Crystal, Symmetry, Theory, Result
SrPd2Au3, P6/mmm, r²SCAN, nearest-neighbour Pd–Au distance 2.77 Å; nearest-neighbour Sr–Pd distance 3.20 Å
Sc2Au4ZnAl, R-3m, r²SCAN, nearest-neighbour Au–Al distance 2.78 Å; nearest-neighbour Sc–Au distance 2.80 Å; nearest-neighbour Au–Zn distance 2.85 Å
Mg3RhIn, C2/m, r²SCAN, nearest-neighbour Mg–Rh distance 2.65 Å; nearest-neighbour Rh–In distance 2.66 Å
LiCoF4, P2_1/c, r²SCAN+U, nearest-neighbour Co–F distance 1.83 Å; nearest-neighbour Li–F distance 2.00 Å
SrZn2In2, I4/mmm, r²SCAN, nearest-neighbour Zn–In distance 2.71 Å; nearest-neighbour Sr–In distance 3.54 Å
RaPuF6, R-3m, r²SCAN+U, nearest-neighbour Pu–F distance 2.17 Å; nearest-neighbour Ra–F distance 2.68 Å
Na3Cu2US6, C2/m, r²SCAN, nearest-neighbour Cu–S distance 2.32 Å; nearest-neighbour U–S distance 2.53 Å; nearest-neighbour Na–S distance 2.69 Å
La3Pd4Cu2, C2/m, r²SCAN, nearest-neighbour Pd–Cu distance 2.49 Å; nearest-neighbour La–Pd distance 3.13 Å
CsKEu2Sb2, P4mm, r²SCAN+rVV10, nearest-neighbour Eu–Sb distance 3.24 Å; nearest-neighbour K–Sb distance 3.65 Å; nearest-neighbour Cs–Sb distance 3.72 Å
Yb2PdGe6, Amm2, r²SCAN, nearest-neighbour Pd–Ge distance 2.45 Å; nearest-neighbour Ge–Ge distance 2.47 Å; nearest-neighbour Yb–Ge distance 3.01 Å
CuCd2TeO6, C2/m, r²SCAN, nearest-neighbour Te–O distance 1.90 Å; nearest-neighbour Cu–O distance 1.96 Å; nearest-neighbour Cd–O distance 2.14 Å
Sc4Ir2Al, R-3m, r²SCAN, nearest-neighbour Sc–Ir distance 2.71 Å; nearest-neighbour Sc–Al distance 2.88 Å
Zr3Mn2Pt, P4/mmm, r²SCAN, nearest-neighbour Zr–Mn distance 2.87 Å; nearest-neighbour Zr–Pt distance 2.88 Å
Ba2P7Br, P2_1/m, r²SCAN+rVV10, nearest-neighbour P–P distance 2.14 Å; nearest-neighbour Ba–P distance 3.31 Å; nearest-neighbour Ba–Br distance 3.33 Å
KNpH2Br8, P-1, r²SCAN+rVV10, nearest-neighbour H–Br distance 1.45 Å; nearest-neighbour Np–Br distance 2.68 Å; nearest-neighbour K–Br distance 3.26 Å
TiZn4, Imma, r²SCAN, nearest-neighbour Zn–Zn distance 2.44 Å; nearest-neighbour Ti–Zn distance 2.73 Å
Y2AlSn2, Immm, r²SCAN, nearest-neighbour Al–Sn distance 2.82 Å; nearest-neighbour Y–Sn distance 3.16 Å
Na4Pd(PO4)2, C2/m, r²SCAN, nearest-neighbour P–O distance 1.52 Å; nearest-neighbour Pd–O distance 2.04 Å; nearest-neighbour Na–O distance 2.33 Å
Ca5PtAu2, Pbam, r²SCAN, nearest-neighbour Ca–Pt distance 2.83 Å; nearest-neighbour Ca–Au distance 3.06 Å
AgC2N5, P21/c, r²SCAN, nearest-neighbour C–N distance 1.16 Å; nearest-neighbour N–N distance 1.32 Å; nearest-neighbour Ag–N distance 2.23 Å
Fe6NiPd5, Immm, r²SCAN, nearest-neighbour Fe–Pd distance 2.59 Å; nearest-neighbour Fe–Ni distance 2.61 Å
AgHg2F6, P4_2/mnm, r²SCAN, nearest-neighbour Ag–F distance 2.05 Å; nearest-neighbour Hg–F distance 2.13 Å
Nb2CrFe, P4/mmm, r²SCAN, nearest-neighbour Nb–Cr distance 2.67 Å; nearest-neighbour Nb–Fe distance 2.68 Å
ZrPd4In3, P4/mmm, r²SCAN, nearest-neighbour Pd–In distance 2.83 Å; nearest-neighbour Zr–Pd distance 2.83 Å
K2PtNp3O12, R-3m, r²SCAN+U, nearest-neighbour Pt–O distance 1.98 Å; nearest-neighbour Np–O distance 1.99 Å; nearest-neighbour K–O distance 3.14 Å
Sr2IrGa6, P-3m1, r²SCAN, nearest-neighbour Ir–Ga distance 2.59 Å; nearest-neighbour Sr–Ga distance 3.16 Å
TlCeNiSe3, P21/m, r²SCAN+rVV10, nearest-neighbour Ni–Se distance 2.38 Å; nearest-neighbour Ce–Se distance 2.89 Å; nearest-neighbour Tl–Se distance 3.27 Å
MgSnF4, C2/c, r²SCAN, nearest-neighbour Mg–F distance 1.95 Å; nearest-neighbour Sn–F distance 2.41 Å
Mn2AlO6, P-31m, r²SCAN+U, nearest-neighbour Mn–O distance 1.88 Å; nearest-neighbour Al–O distance 1.93 Å
Sn3B3O7F, Pna21, r²SCAN, nearest-neighbour B–O distance 1.35 Å; nearest-neighbour Sn–F distance 2.07 Å; nearest-neighbour Sn–O distance 2.10 Å
Ti2PdZn, I4/mmm, r²SCAN, nearest-neighbour Pd–Zn distance 2.78 Å; nearest-neighbour Ti–Ti distance 2.78 Å
Sc2MnPd9, P4/mmm, r²SCAN, nearest-neighbour Mn–Pd distance 2.77 Å; nearest-neighbour Pd–Pd distance 2.77 Å; nearest-neighbour Sc–Pd distance 2.79 Å